First-principles data

KLaSn2O6 [Fm-3m] by PBE (remark: doubtful) => cell volume V (40 atoms) 551.1 Å³
monoclinic Zn3InAl5Se12 [C2, monoclinic] by r2SCAN+rVV10 => volume of the unit cell 1022 Å³, number of atoms in the cell 42
tetragonal TiZnRh2 [P4/mmm, tetragonal] by PBE => volume of the conventional unit cell (4 atoms) 56.67 Å³
rhombohedral Sc3AlGa4O12 [R3, rhombohedral] by PBEsol => unit-cell volume (hexagonal axes, 60 atoms) 615.6 Å³
Hf2Ta2TiSe10 [P3m1] by PBE+D3(BJ) => volume of the unit cell (15 atoms) 331.6 Å³
monoclinic I2Cl [C2, monoclinic] by HSE06+D3(BJ) => unit cell volume 437.1 Å³, number of formula units Z 4, volume per atom 36.43 Å³
WMo2 [Fmmm] by SevenNet-l3i5 (machine-learned potential) => unit cell volume (Z = 4) 192.2 Å³
rhombohedral RbEuS2 [R-3m, rhombohedral] by r²SCAN => volume of the unit cell (hexagonal axes) 348.7 Å³, number of formula units Z 3, volume per atom 29.06 Å³
cubic TiFeTe [F-43m, cubic] by vdW-DF3-opt1 => volume of the unit cell (12 atoms) 199.6 Å³, volume per atom 16.64 Å³
monoclinic ordered In0.75Ga0.25Se0.5S0.5 [Pm, monoclinic] by SevenNet-0+D3(BJ) (machine-learned potential) => volume of the unit cell (8 atoms) 214.6 Å³
IrPS [Pmn21] by PET-MAD-S 1.6 (machine-learned potential) => unit-cell volume (Z = 2) 94.35 Å³
trigonal K3FeTa2O9 [P-3m1, trigonal] by r2SCAN+U => cell volume 192.8 Å³, number of formula units Z 1, volume per atom 12.85 Å³
Ag6SF5 [C2/m] by r²SCAN => unit cell volume 361.0 Å³, number of atoms in the cell 24
orthorhombic CdHgSeTe [Pmm2, orthorhombic] by Stillinger-Weber (force field) => cell volume 123.1 Å³, number of formula units Z 1, volume per atom 30.78 Å³
tetragonal Pb2MoWO8 [I-4, tetragonal] by LAK => unit-cell volume 367.4 Å³, number of formula units Z 2
hexagonal Ti3Ru2In3 [P-62m, hexagonal] by SevenNet-0 (machine-learned potential) => unit cell volume (Z = 1) 144.2 Å³
tetragonal Ca2TiNbO6 [P4/mmm, tetragonal] by SevenNet-l3i5 (machine-learned potential) => volume of the unit cell (Z = 1) 125.8 Å³
monoclinic Fr2Fe2Cl7 [Cm, monoclinic] by r2SCAN+U+rVV10 => unit-cell volume 769.1 Å³, number of formula units Z 2
InGaAl4B2P8 [Pm] by PET-OMat-S (machine-learned potential) => conventional cell volume 301.9 Å³, number of atoms in the cell 16
KInS2 [R-3m] by PBEsol => unit-cell volume (hexagonal axes, 12 atoms) 282.3 Å³
orthorhombic BaSrHgTe3 [Pnma, orthorhombic] by r2SCAN+rVV10 => cell volume V (24 atoms) 860.9 Å³
hexagonal Hf4MgN2S [P-6m2, hexagonal] by SevenNet-0 (machine-learned potential) => unit-cell volume (8 atoms) 127.4 Å³
trigonal Mg3Ge2O5(OH)4 [P31m, trigonal] by r2SCAN+rVV10 => unit-cell volume (Z = 1) 186.8 Å³, volume per atom 10.38 Å³
NbIn [R-3m] by r²SCAN => volume of the conventional unit cell (hexagonal axes) 375.4 Å³, number of formula units Z 9
trigonal Ge5Sb2Te5 [P3m1, trigonal] by r²SCAN => volume of the unit cell (Z = 1) 346.4 Å³
hexagonal Ga2ZnSnO6 [P-6m2, hexagonal] by PBEsol => cell volume 115.3 Å³, number of formula units Z 1
tetragonal Pt4Be [I4/m, tetragonal] by r²SCAN => conventional cell volume (Z = 2) 138.6 Å³
orthorhombic Lu2HfC2 [Immm, orthorhombic] by r²SCAN => cell volume (Z = 2) 167.3 Å³, volume per atom 16.73 Å³
monoclinic Pb4AsSbBr2 [P2/m, monoclinic] by PET-OMat-S (machine-learned potential) => unit-cell volume (8 atoms) 265.5 Å³
hexagonal YPtP [P-6m2, hexagonal] by PBEsol => volume of the conventional unit cell 55.62 Å³, number of atoms in the cell 3
monoclinic CsNaLiAlO3 [C2/m, monoclinic] by PBE0 => unit cell volume (28 atoms) 435.4 Å³
triclinic InGa2As2Sb [P1, triclinic] by PET-OMAD-S (machine-learned potential) => volume of the unit cell (Z = 1) 158.0 Å³